DFT results

Compound  Symmetry  System  Theory  Remark  Result
TlCuF3  Pm-3m  -  r2SCAN  -  heat of formation -1.9 eV per atom
Mg6Pt5  Cmmm  -  r2SCAN  -  Fermi-level DOS including spin-orbit effects 0.31 per eV per atom; binding energy per atom relative to free atoms (SOC included) 4.06 eV per atom
Rh(SO4)F  P-1  temp. 300 K  r2SCAN  -  lattice contribution to the thermal conductivity parallel to a 5.6 W/(m·K); phonon thermal conductivity along b 8.4 W/(m·K); κph ∥ c 6.2 W/(m·K)
zinc-blende GaP  F-43m  Zn on Ga's site next to a vacancy of Ga  HSE06  Zn_Ga–v_Ga(0) can rearrange into a lower defect; the host may rearrange around Zn_Ga–v_Ga(0); Zn_Ga–v_Ga(-1) can rearrange into a lower defect; the host may rearrange around Zn_Ga–v_Ga(-1); Zn_Ga–v_Ga can rearrange into a lower defect  acceptor level (0/−) above Ev 0.56 eV; acceptor level (0/−) below Ec 1.68 eV